First-principles data

amorphous 46.8TiO₂–16.9Ta₂O₅–13Y₂O₃–23.4ZrO₂ (mol%) / r2SCAN+rVV10 (remark: a learned potential made the glass; this method failed its lab check; its conductivities tend to be low) / κ at 300 K in the Allen-Feldman model: 0.927 W m-1 K-1 / thermal diffusivity (300 K): 0.369 mm²/s
amorphous Hf₀.₅Al₀.₂₅La₀.₂₅O₁.₄₇₆N₀.₁₈₂ / r2SCAN+rVV10 (remark: a learned potential made the glass; this method failed its lab check; its conductivities tend to be low) / κ at 300 K in the Allen-Feldman model: 0.774 W m-1 K-1 / thermal diffusivity (300 K): 0.329 mm²/s